First-principles data

| Compound | Space group | System | Method | Remark | Result |
|---|---|---|---|---|---|
| orthorhombic CaYCu10 | Pmmm | - | DFT (r2SCAN) | - | principal component of the electric field gradient at the calcium site 2.88 ×10²¹ V/m²; calcium electric field gradient (EFG) asymmetry parameter 0.16; magnitude of e²qQ/h at the Ca site 2.84 MHz; position of the highest-frequency peak in the calcium NQR spectrum 0.608 MHz; principal component of the electric field gradient at the yttrium site 6.64 ×10²¹ V/m²; yttrium electric field gradient (EFG) asymmetry parameter 0.15 |
| Sr2CoFeO6 | I4/mmm | - | hybrid DFT (HSE06) | - | theoretical Eg (one spin channel) 1.69 eV |
| tetragonal LaRuSi3 | I4mm | - | hybrid DFT (HSE06) | - | atomic volume 17.9 A^3/atom |
| monoclinic Tl2Cu2ZrS4 | C2/m | - | hybrid DFT (HSE06) | - | theoretical band-gap energy 1.06 eV |
| tetragonal Al2NP | P-4m2 | - | vdW-DF3-opt2 | - | formation energy from the elements -0.88 eV atom⁻¹ |
| trigonal BiPaMoO6 | P-31c | - | DFT (r2SCAN) | - | energy above the convex hull 174 meV atom⁻¹; cohesive energy of the solid 5.91 eV atom⁻¹; theoretical density 7.98 g cm⁻³; E_form (SOC) -2.383 eV atom⁻¹ |
| cubic FeTe2 (100) surface | Pa-3 | - | DFT (r2SCAN) | - | γ_surf 0.31 J m⁻² |
| KNiO6I | P312 | +2.4% uniaxial strain along [0001] | RS-DDH | - | theoretical Eg^dir 3.619 eV; median optical transition energy 6.941 eV |
| tetragonal AgGaSnS4 | I-4 | at 300 K | r2SCAN+rVV10 | - | cutoff frequency for 50% of the phonon heat transport in 100 nm grains 39 1/cm; cutoff frequency for 90% of the phonon heat transport in 100 nm grains 86 1/cm |
| cubic PdAl2 | Fm-3m | Co_Pd, 1 in 8 | HISS | - | average DOS within approximately ±0.4 eV of the Fermi level 0.344 states/eV per atom |
| orthorhombic CaB5O7F3 | Cmc21 | - | r2SCAN shifted to the HSE06 gap | - | direct absorption edge (α = 1 μm⁻¹) 9.54 eV; theoretical excess of the optical onset over the energy gap 0.76 eV; direct absorption edge (α = 10 μm⁻¹) 9.74 eV; α_dir(589 nm) 0.00 per μm; ideal PCE at 0.5 μm absorber thickness (direct transitions only) 0.0 % |
| tetragonal ScGeNbO6 | P42nm | - | DFT (r2SCAN) | signs depend on the cell's orientation | piezoelectric modulus d15 10.3 pC/N; piezoelectric modulus d31 2.0 pC/N; piezoelectric modulus d33 -0.4 pC/N |
| rhombohedral MnAl2TiO6 | R3 | - | HSE06+BSE | not the ground state | exciton binding energy (lowest direct state) 0.704 eV; energy of the first bright exciton 2.770 eV; real part of the complex refractive index at 589 nm with excitonic effects 2.263 |
| cubic YPt7 | Fm-3m | - | DFT (r2SCAN) | - | modulus of rigidity 59.8 GPa; Young's modulus 165 GPa; Poisson's ratio 0.38; theoretical density 18.6 g cm⁻³; hydrostatic bulk modulus 222 GPa; universal anisotropy 0.38 |
| monoclinic RbSb2 | C2/m | V_Rb, in the growth that favours it most | r2SCAN+rVV10 with HSE06 band edges | - | defect formation enthalpy with the Fermi energy at midgap 0.57 eV |
| tetragonal VAu4 | I4/m | - | DFT (r2SCAN) | - | minimum Au–Au interatomic distance 2.83 Å; shortest V–Au bond length 2.85 Å |